La3Fe4Si4 (I-43m) by r2SCAN → ωp 1.29 eV, root mean square (RMS) electron velocity on the Fermi surface 1.07 ×10⁵ m/s, electrical resistivity times electron MFP 37.5 ×10⁻¹⁶ Ω m²